Calculated properties

r2SCAN run on BeLi2O2 (Pmma) finished: unit cell volume = 75.90 Å³, number of formula units Z = 2
r2SCAN run on CuMn4Ge (P4/mmm) finished: volume of the unit cell = 84.54 Å³, number of formula units Z = 1, volume per atom = 14.09 Å³
r²SCAN+rVV10 run on IrTe3 (Pca21) finished: unit-cell volume = 808.0 Å³, number of formula units Z = 8
HISS run on Cd2HgS2Te (P3m1) finished: cell volume (12 atoms) = 337.4 Å³